Computed values

1. η-Ti<sub>4</sub>Zn<sub>2</sub>N: r2SCAN plasma frequency 1.56 eV, rms Fermi velocity 1.26 ×10⁵ m/s, resistivity times mean free path 29.7 ×10⁻¹⁶ Ω m²
2. Ca<sub>3</sub>AuAl<sub>3</sub>Si<sub>2</sub> (space group P-62m), (10-10) facet, outermost layer Ca, subsurface Si: r2SCAN tensile surface stress averaged over directions 0.9 N/m
3. HfS3 (space group P21/m): r2SCAN+rVV10 lattice thermal conductivity along a at 300 K by the Boltzmann equation in r2SCAN 11.24 W/(m K), lattice thermal conductivity along b at 300 K by the Boltzmann equation in r2SCAN 24.41 W/(m K), lattice thermal conductivity along c at 300 K by the Boltzmann equation in r2SCAN 1.76 W/(m K), free path beyond which half of the heat is carried at 300 K by the Boltzmann equation in r2SCAN 96.7 nm, mean lattice thermal conductivity with one isotope of each element at 300 K by the Boltzmann equation in r2SCAN 12.53 W/(m K), share of the heat-carrying phonons' scattering that is by four-phonon collisions at 300 K by the Boltzmann equation in r2SCAN 8.0 %
4. Hf<sub>2</sub>VAl (space group P4/mmm): r2SCAN site moments (Hf) -0.04 μB, site moments (V) 1.82 μB
5. Cu<sub>3</sub>PSe<sub>3</sub>S (space group Cm), (010) facet, outermost layer CuSe, subsurface CuSe, from the bulk band edges: HSE06 surface ionization energy 5.98 eV
6. kyanite (Al2SiO5) (space group P-1), Ag substituting for Al (site 4 of 4), 1 in 8: HSE06 computed widest gap near the Fermi level 3.946 eV, computed gap between filled and empty levels 1.679 eV, net spin moment of the cell 2 μB, largest spin moment on one atom 0.915 μB; vs measured: undoped Al2SiO5 (kyanite, P-1): band gap 9.4 eV (300 K, normal-incidence specular reflectance)
7. La<sub>3</sub>Zn<sub>2</sub> (space group P4/mbm): r2SCAN volume 29.2 Å³/atom
8. ordered Cd<sub>0.5</sub>Hg<sub>0.5</sub>Te (space group P4/nmm), (4+4) SL: r2SCAN density of states within about 0.4 eV of the Fermi level 0.480 states/eV per atom
9. K2PuSnBr8 (space group P2/m, No. 10): r2SCAN+rVV10 sizes of spin moments (with spin-orbit coupling, Pu) 4.15 μB
10. Na4ZnO3 (space group Cc), no spin: r2SCAN+U shear modulus 20.8 GPa, Young's modulus 55.1 GPa
11. Cr<sub>16</sub>SiC<sub>4</sub> (space group C2/m): r2SCAN energy of formation 0.07 eV/atom
12. YAG (Y<sub>3</sub>Al<sub>5</sub>O<sub>12</sub>), Mo replacing Al (Mo<sub>Al</sub>), 16a position with (x, y, z) = (0, 0, 0): HSE06 zero phonon line (hole capture at charge 0) 3.50 eV, mean phonon energy (hole capture at charge 0) 80 meV, emission peak if radiative (hole capture at charge 0) 2.41 eV